Simulation summary

r2SCAN meta-GGA run on orthorhombic PbHfO3 (Pbam) finished: mh* along c = 0.64 m0, hole effective mass along the b axis = 0.86 m0, hole mass along the a-axis = 1.2 m0
r2SCAN+D3(BJ) run on C4H6N6O3 (C2/c) (remark: doubtful) finished: mh* (harmonic average over directions) = 4.965 m0
HSE06 hybrid DFT run on rhombohedral AlF3, chlorine replacing fluorine, 1 out of 24 finished: computed max. energy gap near EF = 7.992 eV, computed energy separation between the highest filled and lowest empty states = 7.992 eV [expt.: undoped AlF3 (R-3c): band gap = 11.0 eV (approximate value)]
r2SCAN meta-GGA run on Ba2 Ga6 Pd1 Ru1 (R-3m) finished: mean atomic volume = 22 A^3/atom
SevenNet-l3i5 (machine-learned potential) run on As1 Au1 La1 (P6_3/mmc) (remark: doubtful: it relaxed to a cell whose proportions differ from the given one's by over 8%; without LO-TO splitting) finished: highest Γ-point phonon frequency = 139 cm^-1
r2SCAN meta-GGA run on K2 Li2 Se4 Zr1 (C2/m) finished: computed direct gap Eg^dir = 1.22 eV
r2SCAN meta-GGA run on In2 Mg3 Sn4 (C2/m) finished: In 5s orbital occupancy per atom = 1.5, DOS-weighted average of E − EF over occupied In 5s states = -4.84 eV, In 5p orbital occupancy per atom = 2.1, DOS-weighted average of E − EF over occupied In 5p states = -3.82 eV, Sn 5s orbital occupancy per atom = 1.7, DOS-weighted average of E − EF over occupied Sn 5s states = -6.85 eV
r2SCAN meta-GGA run on B3 H12 Sm1 (Fm-3c) (remark: 4f levels left out) finished: formation energy relative to the convex hull = 0.0 meV per atom, density = 1.83 g/cc